| formula | space group | functional | result |
|---|---|---|---|
| Ag5Mn2Cl12 | C2/m | r²SCAN+U | average Bader charge of Ag 0.77 e; average Bader charge of Mn 1.47 e; average Bader charge of Cl -0.57 e |
| Ba14Au6N3 | P3m1 | DFT (r2SCAN) | average Bader charge of Ba 1.10 e; average Bader charge of Au -1.61 e; average Bader charge of N -1.85 e |
| Nb2Te6I | P21/c | r²SCAN+rVV10 | average Bader charge of Nb 1.18 e; average Bader charge of Te -0.32 e; average Bader charge of I -0.47 e |
| V2Mo | C2/m | DFT (r2SCAN) | average Bader charge of V 0.33 e; average Bader charge of Mo -0.65 e |
| CsTl2ZnBr5 | I4/mcm | r²SCAN+rVV10 | average Bader charge of Cs 0.84 e; average Bader charge of Tl 0.70 e; average Bader charge of Zn 1.01 e; average Bader charge of Br -0.65 e |
| Y4Si3S12 | P21/c | DFT (r2SCAN) | average Bader charge of Y 2.07 e; average Bader charge of Si 2.73 e; average Bader charge of S -1.37 e |
| corundum-type Mg4Ta2O9 | - | DFT (r2SCAN) | average Bader charge of Mg 1.76 e; average Bader charge of Ta 2.98 e; average Bader charge of O -1.45 e |
| Mg2Ga | Pnma | DFT (r2SCAN) | average Bader charge of Mg 1.45 e; average Bader charge of Ga -2.89 e |